DFT results

rhombohedral PtPd₈Ba₃ (space group R-3m) by r²SCAN → interband ε2 (0.5 eV) 40, interband ε2 (0.75 eV) 27, interband ε2 (1 eV) 26, interband ε2 (1.25 eV) 27, interband ε2 (1.5 eV) 27, interband ε2 (2 eV) 18